Computed values

| compound | space group | method | remark | magnetic moment [μB per formula unit] |
|---|---|---|---|---|
| Co₂YB₆ | No. 71 | r²SCAN | - | 0.00 |
| V₂Eu₃O₈ | No. 5 | r²SCAN | - | 21.00 |
| WCeO₄Cl | No. 7 | r2SCAN+D4 | - | 0.50 |
| Tl₂Er | No. 65 | r²SCAN | 4f moments left out | 0.00 |
| TaOs | Pmma | r²SCAN | - | 0.00 |
| GaIn₃₁N₃₂ | No. 221 | r2SCANh | - | 0.00 |
| Ni₂SrF₆ | No. 12 | HSE | another spin order may be lower | 4.00 |
| BaMnPO₄F₂ | No. 14 | r2SCAN+U | - | 0.00 |
| Cs2AgAuS2 | C2/m | r2SCAN+rVV10 | - | 0.00 |
| OsCaBa₂O₆ | No. 225 | GGA-PBEsol | - | 1.74 |
| GaHf₂N | No. 194 | r²SCAN | - | 0.00 |
| IrCo | No. 166 | r²SCAN | - | 0.00 |
| Hf6Sn2As | P-62m | r²SCAN | - | 0.00 |
| Bi₁₆Al₃₁MoSb₁₆ | No. 1 | HSEsol | the magnetic order is undecided | 3.00 |
| Ag₆Cu₆La | No. 71 | r²SCAN | - | 0.00 |
| In₃C₂F | No. 2 | r²SCAN | - | 0.00 |
| B6O | R-3m | r²SCAN | - | 0.00 |
| alpha-USi₂ | - | MS2 | - | 0.00 |
| PbCs₂O₂ | No. 2 | r2SCANh | - | 0.00 |
| TcFeCa₂O₆ | No. 14 | r²SCAN | - | 0.00 |
| AlMn₂ | No. 139 | r²SCAN | - | 0.00 |
| FeMnRbS₃ | No. 15 | r2SCAN+rVV10 | - | 0.00 |
| MoLa₂MgO₆ | No. 148 | PBE+U | another spin order may be lower | 2.0 |
| Zn₂Be₅Cu₂Ni₅ | No. 99 | r²SCAN | - | 0.10 |